First-principles data

r2SCAN gives Ti2Pd5 (space group C2/c) a Drude plasma frequency of 2.55 eV, an rms band velocity at the Fermi level of 2.27 ×10⁵ m/s, a product of electrical resistivity ρ and carrier mean free path λ of 19.1 ×10⁻¹⁶ Ω m², a lowest Drude plasma frequency of 2.32 eV, a highest plasma frequency ωp in any direction of 2.82 eV and a product of resistivity and electron mean free path along the most favourable axis of 15.9 ×10⁻¹⁶ Ω m².
r2SCAN gives La5Ge3C (space group P63/mcm) a Drude plasma frequency of 1.43 eV, an rms band velocity at the Fermi level of 1.41 ×10⁵ m/s, a product of electrical resistivity ρ and carrier mean free path λ of 37.7 ×10⁻¹⁶ Ω m², a lowest Drude plasma frequency of 1.03 eV, a highest plasma frequency ωp in any direction of 2.00 eV and a product of resistivity and electron mean free path along the most favourable axis of 20.0 ×10⁻¹⁶ Ω m².
r2SCAN gives Ca3Pt2P4 (space group C2/m) a Drude plasma frequency of 3.61 eV, an rms band velocity at the Fermi level of 5.30 ×10⁵ m/s, a product of electrical resistivity ρ and carrier mean free path λ of 23.3 ×10⁻¹⁶ Ω m², a lowest Drude plasma frequency of 1.84 eV, a highest plasma frequency ωp in any direction of 5.04 eV and a product of resistivity and electron mean free path along the most favourable axis of 13.9 ×10⁻¹⁶ Ω m².
r2SCAN+U predicts that LaMnO3 (lanthanum manganite) (space group C2/c) has a Drude plasma frequency of 1.47 eV, an rms band velocity at the Fermi level of 4.49 ×10⁵ m/s, a product of electrical resistivity ρ and carrier mean free path λ of 111 ×10⁻¹⁶ Ω m², a lowest Drude plasma frequency of 1.36 eV, a highest plasma frequency ωp in any direction of 1.58 eV and a product of resistivity and electron mean free path along the most favourable axis of 102 ×10⁻¹⁶ Ω m².
r2SCAN predicts that TaCo2Pd (space group P4/mmm) has a Drude plasma frequency of 3.32 eV, an rms band velocity at the Fermi level of 4.72 ×10⁵ m/s, a product of electrical resistivity ρ and carrier mean free path λ of 24.0 ×10⁻¹⁶ Ω m², a lowest Drude plasma frequency of 3.13 eV, a highest plasma frequency ωp in any direction of 3.41 eV and a product of resistivity and electron mean free path along the most favourable axis of 23.3 ×10⁻¹⁶ Ω m².
r2SCAN predicts that W2As3 (space group P21/m) has a Drude plasma frequency of 2.31 eV, an rms band velocity at the Fermi level of 3.18 ×10⁵ m/s, a product of electrical resistivity ρ and carrier mean free path λ of 32.1 ×10⁻¹⁶ Ω m², a lowest Drude plasma frequency of 1.62 eV, a highest plasma frequency ωp in any direction of 2.98 eV and a product of resistivity and electron mean free path along the most favourable axis of 20.0 ×10⁻¹⁶ Ω m².
r2SCAN predicts that ZrPd6Sb (space group P4/mmm) has a Drude plasma frequency of 3.36 eV, an rms band velocity at the Fermi level of 3.72 ×10⁵ m/s, a product of electrical resistivity ρ and carrier mean free path λ of 17.9 ×10⁻¹⁶ Ω m², a lowest Drude plasma frequency of 2.86 eV, a highest plasma frequency ωp in any direction of 3.59 eV and a product of resistivity and electron mean free path along the most favourable axis of 16.1 ×10⁻¹⁶ Ω m².
r2SCAN gives V2Fe2Co2GaAl (space group P-4m2) a Drude plasma frequency of 3.39 eV, an rms band velocity at the Fermi level of 3.81 ×10⁵ m/s, a product of electrical resistivity ρ and carrier mean free path λ of 17.5 ×10⁻¹⁶ Ω m², a lowest Drude plasma frequency of 3.00 eV, a highest plasma frequency ωp in any direction of 4.06 eV and a product of resistivity and electron mean free path along the most favourable axis of 12.6 ×10⁻¹⁶ Ω m².
r2SCAN predicts that CaScHfIr2 (space group I-4m2) has a Drude plasma frequency of 3.95 eV, an rms band velocity at the Fermi level of 5.40 ×10⁵ m/s, a product of electrical resistivity ρ and carrier mean free path λ of 17.5 ×10⁻¹⁶ Ω m², a lowest Drude plasma frequency of 3.18 eV, a highest plasma frequency ωp in any direction of 5.15 eV and a product of resistivity and electron mean free path along the most favourable axis of 10.2 ×10⁻¹⁶ Ω m².
r2SCAN predicts that Hf2PdZn16 (space group R3m) has a Drude plasma frequency of 4.00 eV, an rms band velocity at the Fermi level of 5.89 ×10⁵ m/s, a product of electrical resistivity ρ and carrier mean free path λ of 19.0 ×10⁻¹⁶ Ω m², a lowest Drude plasma frequency of 3.97 eV, a highest plasma frequency ωp in any direction of 4.06 eV and a product of resistivity and electron mean free path along the most favourable axis of 18.8 ×10⁻¹⁶ Ω m².
r2SCAN gives CaCo4Zn8 (space group I4/mmm) a Drude plasma frequency of 4.54 eV, an rms band velocity at the Fermi level of 6.07 ×10⁵ m/s, a product of electrical resistivity ρ and carrier mean free path λ of 16.1 ×10⁻¹⁶ Ω m², a lowest Drude plasma frequency of 3.68 eV, a highest plasma frequency ωp in any direction of 4.92 eV and a product of resistivity and electron mean free path along the most favourable axis of 14.0 ×10⁻¹⁶ Ω m².
r2SCAN gives SrPdCuGa (space group R3m) a Drude plasma frequency of 6.06 eV, an rms band velocity at the Fermi level of 8.11 ×10⁵ m/s, a product of electrical resistivity ρ and carrier mean free path λ of 11.9 ×10⁻¹⁶ Ω m², a lowest Drude plasma frequency of 2.94 eV, a highest plasma frequency ωp in any direction of 7.13 eV and a product of resistivity and electron mean free path along the most favourable axis of 8.84 ×10⁻¹⁶ Ω m².